With DFT (r2SCAN), we obtain for K<sub>2</sub>NaLiTeSe (space group I2<sub>1</sub>2<sub>1</sub>2<sub>1</sub>) a highest Γ-point phonon frequency of the simulation cell of 290.1 1/cm and a formation energy referenced to the P-4m2 phases of K<sub>2</sub>NaLiTe<sub>2</sub> and K<sub>2</sub>NaLiSe<sub>2</sub> of 11.70 meV atom⁻¹.

With hybrid DFT (HSE06), we obtain for In<sub>3</sub>AlAs<sub>3</sub>P (space group Pmm2) a highest Γ-point phonon frequency of the simulation cell of 374.7 1/cm and a formation energy referenced to the Pmm2 phases of In<sub>3</sub>AlP<sub>4</sub> and In<sub>3</sub>AlAs<sub>4</sub> of 4.033 meV atom⁻¹.

With PET-OMat-S (machine-learned potential), we obtain for Mn<sub>4</sub>Ru<sub>2</sub>Al<sub>3</sub>Ga<sub>3</sub> (space group I4/mmm) a highest Γ-point phonon frequency of the simulation cell of 320.7 1/cm.

With PET-OMat-S (machine-learned potential), we obtain for NbSnS3Se (space group Ima2) a highest Γ-point phonon frequency of the simulation cell of 363.1 1/cm.

With DFT (PBEsol), we obtain for hafnium(IV) selenide (space group Fddd) a highest Γ-point phonon frequency of the simulation cell of 240.4 1/cm.

With hybrid DFT (HSE06), we obtain for CsKCd<sub>2</sub>SPo<sub>2</sub> (space group Cm) a highest Γ-point phonon frequency of the simulation cell of 306.7 1/cm and a formation energy referenced to the C2/m phases of Cs<sub>2</sub>Cd<sub>2</sub>SPo<sub>2</sub> and K<sub>2</sub>Cd<sub>2</sub>SPo<sub>2</sub> of 2.110 meV atom⁻¹.

Calculations on Fr<sub>2</sub>AgAuS<sub>2</sub> (space group C2/m) with r2SCAN+D3(BJ) yield a highest Γ-point phonon frequency of the simulation cell of 327.2 1/cm and a formation energy referenced to the Cmcm phases of FrAgS and FrAuS of -1.771 meV atom⁻¹.

Calculations on bismuth tellurium bromide (space group P2<sub>1</sub>/m) with rVV10 (remark: doubtful: it relaxed to a cell whose proportions differ from the given one's by over 8%) yield a highest Γ-point phonon frequency of the simulation cell of 146.6 1/cm.

Calculations on AuTlI<sub>4</sub> (space group C2/m) with r2SCAN+rVV10 yield a highest Γ-point phonon frequency of the simulation cell of 187.2 1/cm.

Calculations on PdTe5 (space group P-1) with PET-OMat-S (machine-learned potential) yield a highest Γ-point phonon frequency of the simulation cell of 160.6 1/cm.

Calculations on Ca<sub>2</sub>Mg<sub>2</sub>Se<sub>3</sub>S (space group Amm2) with SevenNet-0+D3(BJ) (machine-learned potential) yield a highest Γ-point phonon frequency of the simulation cell of 343.5 1/cm.

With r2SCAN+D3(BJ), we obtain for Y<sub>3</sub>BiS<sub>4</sub>Se<sub>2</sub> (space group Pm) a highest Γ-point phonon frequency of the simulation cell of 296.6 1/cm and a formation energy referenced to the R-3m phases of Bi<sub>2</sub>S<sub>2</sub>Se and Y<sub>2</sub>S<sub>2</sub>Se of 2.354 meV atom⁻¹.

Calculations on BaCuAgVS4 (space group C2) with PET-OMat-S (machine-learned potential) yield a highest Γ-point phonon frequency of the simulation cell of 397.1 1/cm.

Calculations on In<sub>2</sub>Ga<sub>2</sub>P<sub>2</sub>SbAs (space group P2) with BLYP yield a highest Γ-point phonon frequency of the simulation cell of 281.5 1/cm.

Calculations on Ni<sub>2</sub>In<sub>3</sub>Sn (space group Fmm2) with PET-OMat-S (machine-learned potential) yield a highest Γ-point phonon frequency of the simulation cell of 185.5 1/cm and a formation energy referenced to the I4/mcm phases of NiIn<sub>2</sub> and NiSn<sub>2</sub> of -1.579 meV atom⁻¹.

Calculations on Co<sub>3</sub>IrGe<sub>4</sub> (space group Pm) with hybrid DFT (HSE06) yield a highest Γ-point phonon frequency of the simulation cell of 325.2 1/cm, a formation energy referenced to the Pnma phases of CoGe and IrGe of -16.66 meV atom⁻¹ and a DOS near E<sub>F</sub> (about ±0.4 eV) of 0.233 states/eV per atom.

With DFT (r2SCAN), we obtain for Y<sub>3</sub>Al<sub>3</sub>In<sub>2</sub>N<sub>8</sub> (space group P2/m) a highest Γ-point phonon frequency of the simulation cell of 727.6 1/cm.

Calculations on AgAuInAlS<sub>2</sub>Se<sub>2</sub> (space group C2) with MACE-MPA-0+D3(BJ) (machine-learned potential) yield a highest Γ-point phonon frequency of the simulation cell of 388.9 1/cm.

With DFT (PBEsol), we obtain for Lu<sub>2</sub>NbVO<sub>8</sub> (space group I-4) a highest Γ-point phonon frequency of the simulation cell of 803.8 1/cm.

With DFT (r2SCAN), we obtain for ScNi<sub>2</sub>Zn (space group Immm) a highest Γ-point phonon frequency of the simulation cell of 271.0 1/cm.

Calculations on MgFe<sub>2</sub>O<sub>3</sub> (space group C2/m) (at 1.5 GPa) with hybrid DFT (HSE06) (remark: not the ground state; doubtful) yield a highest Γ-point phonon frequency of the simulation cell of 620.7 1/cm and a largest on-site spin moment of 3.565 μ_B.

With MACE-MPA-0 (machine-learned potential), we obtain for L10 CrPt (space group P4/mmm) a highest Γ-point phonon frequency of the simulation cell of 213.8 1/cm.

With PET-OMat-S (machine-learned potential), we obtain for Ti<sub>3</sub>Mn<sub>2</sub>Ru (space group P4/mmm) a highest Γ-point phonon frequency of the simulation cell of 309.5 1/cm.

Calculations on NaAgIn2Se3Te (space group P1) with hybrid DFT (HSE06) yield a highest Γ-point phonon frequency of the simulation cell of 208.7 1/cm.